Simulation summary

* interface between Rh(111) and La2SiO5(−101) (X1 oxyorthosilicate type): r2SCAN+rVV10 spacing 2.00 Å
* lithium niobate-type MgTiO3, Li at the Mg position: r2SCAN with HSE06 band edges emission width at 300 K (electron capture at charge 0) 0.70 eV
* monoclinic La4Mg5Co2 (space group P2/m, monoclinic): r2SCAN resistivity times mean free path along worst axis 25.2 ×10⁻¹⁶ Ω m²
* monoclinic RbPuGeSe3 (space group P21/m, monoclinic): r2SCAN+rVV10 energy above hull 47 meV/atom, cohesive energy 4.05 eV/atom, density 5.58 g/cm³, formation energy with spin-orbit coupling -1.254 eV/atom